{"formula": "GaY4Sb", "sg": "#15", "xc": "r²SCAN", "states at the Fermi level [per eV per atom]": 0.65}
{"formula": "IrRh2Nb", "sg": "#123", "xc": "r²SCAN", "states at the Fermi level [per eV per atom]": 0.43}
{"formula": "MnZn2Ga2P4", "sg": "I-42m", "xc": "r2SCAN+rVV10", "volume [Å³ per atom]": 18.8}
{"formula": "ordered MoTe0.5Se1.5", "sg": "#156", "xc": "r2SCAN+rVV10 shifted to the HSE06 gap", "refractive index at 589 nm (across c)": 4.87, "refractive index at 589 nm (along c)": 3.69}
{"formula": "scheelite LuNbO4", "sg": "I41/a", "xc": "mBEEF", "hole mass (harmonic mean over directions) [m_e]": 2.150}
{"formula": "melilite-type Be2Ho2GeO7", "xc": "r²SCAN", "volume [Å³ per atom]": 10.7}
{"formula": "wurtzite BeSe", "sg": "P63mc", "case": "Cu on Be's site", "xc": "r2SCAN with HSE06 band edges", "remark": "further charges may be stable", "unpaired electrons (charge 0)": 1, "unpaired electrons (charge -1)": 0.00}
{"formula": "RhLa", "sg": "#62", "xc": "r²SCAN", "states at the Fermi level per eV per atom of its element (La 5d)": 0.29, "states at the Fermi level per eV per atom of its element (La 4f)": 0.034, "states at the Fermi level per eV per atom of its element (Rh 4d)": 0.16}